Computed values

| Crystal | Symmetry | Method | Volume per atom [Å^3/atom] |
|---|---|---|---|
| Cu2 Ge2 Sc1 | No. 129 | DFT-r2SCAN | 15.8 |